Calculated properties

## In<sub>2</sub>AuAgO<sub>4</sub> in #187, O<sub>i</sub> defect
r2SCAN with HSE06 band edges results
remark: further charges may be stable
relaxation energy for hole capture in charge state -1: 0.21 eV
classical barrier for nonradiative hole capture in charge state -1: 0.10 eV

## SnV<sub>2</sub> in #139, +2% biaxial strain in the (100) plane
HSE06 hybrid DFT results
electronic density of states near the Fermi level (within about 0.2 eV): 0.408 states/eV per atom
⟨v<sub>F</sub>⟩: 4.741 10⁵ m/s
strain energy per atom: 8.909 meV per atom
average in-plane stress (tensile positive): 4.742 GPa

## C<sub>10</sub>H<sub>14</sub>S<sub>2</sub> in #15
r2SCAN+rVV10 results
electron effective mass along an axis tilted 17 degrees from [101]: 0.78 m_0
effective electron mass in the b direction: 0.96 m_0
electron effective mass along an axis tilted 10 degrees from [10−1]: 2.5 m_0

## Hf2NiSi2 in C2/m, (010) surface, 7.7 Å film
r2SCAN meta-GGA results
electronic density of states near the Fermi level (within about 0.2 eV): 0.636 states/eV per atom